{"compound": "La3Rh8Sn", "space_group": "R3m", "method": "DFT (r2SCAN)", "number of electrons in occupied 5s states per Sn atom": 1.5, "occupied Sn 5s band centre relative to EF [eV]": -7.26, "number of electrons in occupied 5p states per Sn atom": 2.3, "occupied Sn 5p band centre relative to EF [eV]": -3.52}
{"compound": "rhombohedral LaPaO4", "space_group": "R-3m", "method": "DD-r2SCANH with spin-orbit coupling", "calculated VBM–CBM gap [eV]": 5.38}
{"compound": "orthorhombic LaScNi2", "space_group": "Amm2", "method": "DFT (PBEsol)", "remark": "without LO-TO splitting", "highest Γ-point phonon frequency [cm-1]": 198}
{"compound": "cubic In3Se4", "space_group": "P-43m", "method": "mBEEF", "remark": "doubtful: it includes the strain energy of another functional's geometry", "ΔHf [eV/atom]": -0.48}
{"compound": "monoclinic VO2", "space_group": "C2/c", "method": "r2SCAN+U", "stiffness matrix element C44 [GPa]": 95.7, "stiffness matrix element C55 [GPa]": 59.4, "stiffness matrix element C66 [GPa]": 61.4, "stiffness matrix element C15 [GPa]": -8.6, "stiffness matrix element C25 [GPa]": -22.6, "stiffness matrix element C35 [GPa]": 12.6}
{"compound": "orthorhombic ZnCo3F8", "space_group": "C222", "method": "r2SCAN+U", "energy above the ground-state hull [meV atom⁻¹]": 86, "crystallographic density Dx [g/cm^3]": 4.16}
{"compound": "monoclinic Rb2PbCl4F2", "space_group": "C2/m", "method": "r2SCAN+rVV10", "me* [m_e]": 1.10}
{"compound": "tetragonal Tb6Al3Si", "space_group": "I4/mcm", "method": "DFT (r2SCAN)", "density of states at the Fermi energy [per eV per atom]": 0.52}
{"compound": "Fm-3m KCl (100)/P6_3/mmc SrCuAs (10-12) heterojunction, lattice match 2", "method": "r2SCAN+rVV10 with HSE06 band edges", "band offset VBM(KCl) − VBM(SrCuAs) [eV]": -5.74, "band offset CBM(KCl) − CBM(SrCuAs) [eV]": 0.326}
{"compound": "triclinic C2H5CdN3O5S", "space_group": "P-1", "method": "r2SCAN and r2SCAN+rVV10", "static dielectric constant κ": 5.3}
{"compound": "hexagonal Y3CuGeSe7", "space_group": "P6_3", "system": "V_{Ge}", "method": "r2SCAN with HSE06 band edges", "remark": "further charges may be stable", "trap level Et − Ev (2+/+) [eV]": 0.73, "trap depth Ec − Et (2+/+) [eV]": 1.33, "trap level Et − Ev (2-/4-) [eV]": 1.41, "trap depth Ec − Et (2-/4-) [eV]": 0.66}
{"compound": "hexagonal Mg2PdGa", "space_group": "P6_3/mmc", "method": "DFT (r2SCAN)", "density of states at the Fermi energy [per eV per atom]": 0.27}
{"compound": "monoclinic MgVAs2O7", "space_group": "P2_1/c", "method": "r2SCAN+U", "300 K effective density of valence-band states NV [cm⁻³]": 5.5e+20, "energy separation to the next valence band of the same spin [eV]": 0.00, "E_VBM − E_VBM(opposite spin) [eV]": 0.59}
{"compound": "(001) orthorhombic SrSnS3 surface", "space_group": "Pnma", "system": "S-terminated, with Sn beneath", "method": "DFT (r2SCAN)", "E_surf [J/m^2]": 0.38}
{"compound": "hexagonal IrPtZn4Si2", "space_group": "P-6m2", "method": "DFT (r2SCAN)", "density of states at the Fermi energy [per eV per atom]": 0.14}
{"compound": "tetragonal Nb4Ru5Al", "space_group": "P4/mmm", "method": "SCAN", "D(E) averaged from about 0.2 eV below to about 0.2 eV above EF [states/eV per atom]": 0.835}